Simulation summary

Crystal & Space group & Case & Method & Remark & Result & experimental value \\
\hline
orthorhombic magnesium ferrite (MgFe₂O₄) & Imma, No. 74 & (011) facet, half a plane of Mg termination above Fe, from the bulk band edges & r2SCAN+U & - & VBM depth below vacuum 4.25 eV & - \\
rhombohedral MoWTaP₃ & R3, No. 146 & - & GGA-PBEsol & - & lowest zone-center optical phonon frequency (negative if imaginary) 151.3 1/cm; phonon-limited basal-plane resistivity at 300 K 19.38 uOhm cm; c-axis resistivity due to electron-phonon scattering at 300 K 9.912 uOhm cm; electron-phonon coupling constant λ 0.323; 300 K electron mean free path 7.665 nm & - \\
orthorhombic Zn₄Ag₂Ti & Cmmm, No. 65 & - & r²SCAN & - & shortest Zn–Zn distance 2.65 angstrom; shortest Ag–Zn bond length 2.76 angstrom; shortest Ti–Zn bond length 2.78 angstrom & - \\
rhombohedral Sb₃S₄ & R3̄m, No. 166 & - & rev-vdW-DF2 & - & atomic volume 24.4 Å^3/atom & - \\
alpha-Ga₄GeO₈(010) slab & C2/m, No. 12 & Ga₄GeO₈ termination above Ga₄GeO₈, from the bulk band edges & HSE06 & - & VBM depth below vacuum 8.11 eV & - \\
Bi2Sb4STe8 & Cm & sheet, 2 layers & rVV10 & - & cleaving energy 0.42 J m⁻² & - \\
tetragonal MnAg₄Se₄ & I4̄2m, No. 121 & - & r²SCAN & - & manganese electric field gradient (Vzz) -0.93 ×10²¹ V/m²; EFG asymmetry parameter η at the Mn site 0.00; Mn quadrupolar coupling constant CQ (absolute value) 7.39 MHz; highest NQR transition frequency for Mn 2.22 MHz; selenium electric field gradient (Vzz) 5.13 ×10²¹ V/m²; EFG asymmetry parameter η at the Se site 0.09 & - \\
monoclinic NiSc₂Ge₂ & C2/m, No. 12 & - & HSE06 & - & largest sphere-integrated Sc moment magnitude 0.21 μB; largest sphere-integrated Ni moment magnitude 0.11 μB & - \\
orthorhombic MoInO₄ & Cmmm, No. 65 & neutral O vacancy defect (v(O)), 4i site at (0, 0.32, 0), O-rich conditions & r2SCAN+U & - & ΔEf 4.60 eV & - \\
monoclinic Sr₃Si₂As₄ & C2/c, No. 15 & - & r2SCAN + SOC & The undoped crystal's own electrons and holes change the coefficient by 10 μV/K or more up to 10¹⁸ per cm³ at 900 K, and the second set's often at heavier doping and lower temperature too. Those values hang on the gap, and on giving electrons and holes the same relaxation time. r2SCAN usually makes a gap too narrow. HSE06 gives these bands a gap of 1.47 eV & ratio of electrical conductivity to relaxation time along the highest-conductivity axis at 600 K without doping 9e-05 ×10¹⁸ per Ω m s; ratio of electrical conductivity to relaxation time along the highest-conductivity axis at 900 K without doping 0.0086 ×10¹⁸ per Ω m s; intrinsic conductivity per relaxation time σ/τ at 600 K along the second most conductive axis 7.4e-05 ×10¹⁸ per Ω m s; intrinsic conductivity per relaxation time σ/τ at 900 K along the second most conductive axis 0.0072 ×10¹⁸ per Ω m s; σ3/τ (undoped, 600 K) 3.8e-05 ×10¹⁸ per Ω m s; σ3/τ (undoped, 900 K) 0.0036 ×10¹⁸ per Ω m s & - \\
rhombohedral AlTiO₃ & R3̄, No. 148 & under biaxial strain of -0.5% in the (0001) plane & r2SCAN+D3(BJ)-ATM & - & density of electronic states g(E) within roughly 0.2 eV on either side of the Fermi level 0.381 states/eV per atom; spin polarization near the Fermi level 100 %; largest atomic spin magnetic moment 0.725 μB; E_strain 0.662 meV per atom; ⟨σ∥⟩ (tension positive) -2.320 GPa & - \\
monoclinic CsC₂N₅ & C2/c, No. 15 & - & r²SCAN & - & number of electrons in occupied 5p states per Cs atom 6.0; mean energy of the filled cesium 5p states measured from the valence band edge -5.56 eV; number of electrons in occupied 2p states per C atom 2.5; mean energy of the filled carbon 2p states measured from the valence band edge -4.91 eV; number of electrons in occupied 2p states per N atom 3.4; mean energy of the filled nitrogen 2p states measured from the valence band edge -2.61 eV & - \\
monoclinic ZrSe₂I₂ & C2/m, No. 12 & - & r2SCAN+rVV10 & - & formation energy -1.04 eV atom⁻¹ & - \\
tetragonal Ca₂OTe & P4/nmm, No. 129 & - & GGA-PBEsol & - & atomic volume 22.2 Å^3/atom & - \\
tetragonal BiSn₂In & I4̄2d, No. 122 & - & r2SCAN+rVV10 & - & bulk modulus B0 39 GPa & - \\
Ba3MgTa2O9 & P-3m1 & - & HSE06 & - & computed lowest direct bandgap 5.11 eV; D_calc 7.64 g/cm3; energy relative to the most stable decomposition products -59 meV per atom & density 7.637 g/cm³ (perovskite, theoretical density from lattice constants) \\
beta-iron tetraphosphide & - & - & r²SCAN & - & ε(0) 19.5 & - \\
rhombohedral VSe₂H & R3m, No. 160 & atomically thin sheet, 5 monolayers & HSE06+D3(BJ) & doubtful & VBM depth below vacuum 5.59 eV & - \\
orthorhombic Ti₄Bi₂NaCsO₁₂ & Amm2, No. 38 & under biaxial strain of -1% in the (001) plane & r²SCAN & - & computed minimum direct band gap 2.925 eV & - \\
orthorhombic CuRuGd & Imma, No. 74 & - & r²SCAN & - & worst-axis ρ0λ 20.0 ×10⁻¹⁶ Ω m²; transport spin polarization Pt 14 % & - \\
delta-Ti3Hg & Pm-3m & - & r²SCAN & - & modulus of the Ti atomic spin moment with SO coupling 1.14 μB; net spin moment with SOC 4.15 μB per formula unit & - \\
ZrNiP & P-6m2 & - & PET-OMat-S (machine-learned potential) & - & atomic volume 14.8 Å^3/atom & - \\
molybdenite (molybdenum disulfide) & P6₃/mmc, No. 194 & P interstitial (Pᵢ), at the chemical potential limit most favorable to the defect & r2SCAN+rVV10 with HSE06 band edges & - & ΔEf(q = +3) with the Fermi energy at the VBM 3.41 eV; ΔEf(q = +2) with the Fermi energy at the VBM 3.38 eV; ΔEf(q = 0) with the Fermi energy at the VBM 3.52 eV; ΔEf(q = -1) with the Fermi energy at the VBM 3.61 eV & - \\
tetragonal Ga₆Y & P4/nbm, No. 125 & - & r²SCAN & - & average vacancy-set energy 0.47 eV & - \\
triclinic C₁₀H₁₂CdN₄O₄(101) slab & P1̄, No. 2 & H termination above H (out of CH), CN, C, C₂ON₂H₃ (out of C₂O₂N₂H₄) and C, from the bulk band edges & r2SCAN+rVV10 & - & surface electron affinity χ 2.59 eV & - \\
V2CAs & P63/mmc & - & r²SCAN & - & bulk modulus B0 215 GPa & - \\
tetragonal Pd₁₄FeHf₅ & P4/m, No. 83 & j: 0.4, double counting: fixed, bands: pbesol, kelvin: 600 & PBEsol+DMFT at 600 K with J = 0.4 eV and a fixed double counting, paramagnetic & - & gap in the paramagnetic DMFT spectral function 0.0 eV; DMFT mass enhancement 1.76; electronic specific heat coefficient γ per formula unit from dynamical mean-field theory 53.0 mJ/(mol K²); maximum persistent local moment μ_loc (one Cartesian component, paramagnetic DMFT) 0.98 μB; maximum DMFT instantaneous local moment √⟨m_z²⟩ 1.75 μB & - \\
rhombohedral Sc₂NiLi₂O₅ & R3m, No. 160 & - & r²SCAN & - & bulk modulus B0 122 GPa & - \\
ordered Hf₀.₅Zr₀.₅O₂ & Pc, No. 7 & C–La defect pair (C(O)–La(Zr)), long-range-ordered alloy & HSE06 & the host may rearrange around C_O–La_Zr(+3); the host may rearrange around C_O(+4) & pair binding energy for EF at midgap (positive if bound) 0.98 eV & - \\
tetragonal VHfSi(001) slab & P4/nmm, No. 129 & Hf termination above Si & r²SCAN & - & shift of the outer Hf atoms toward the vacuum, relative to the slab midplane -0.20 angstrom & - \\
monoclinic ThCe₂Cs₃S₆ & C2/m, No. 12 & - & HSE06 & - & computed energy band gap 0.00 eV & - \\
rhombohedral Al₂AgMgY₄ & R3̄m, No. 166 & - & r²SCAN & - & reflectivity at 450 nm 52 %; reflectivity at 550 nm 51 %; reflectivity at 633 nm 55 %; reflectivity at 650 nm 55 % & - \\